Calculated properties

Crystal  Symmetry  Functional  Result
CdH2O8S2  P2_1/c  r²SCAN+rVV10  average Bader charge of Cd 1.51 e; average Bader charge of H 0.68 e; average Bader charge of S 4.08 e; average Bader charge of O -1.38 e
MnZrO3  R-3  r²SCAN+U  average Bader charge of Mn 1.56 e; average Bader charge of Zr 2.61 e; average Bader charge of O -1.39 e
CrKS4Sn  Pm  r2SCAN  average Bader charge of K 0.84 e; average Bader charge of Cr 1.43 e; average Bader charge of Sn 1.71 e; average Bader charge of S -1.00 e
Nd2Te3  Pnma  r²SCAN+rVV10  average Bader charge of Nd 1.73 e; average Bader charge of Te -1.15 e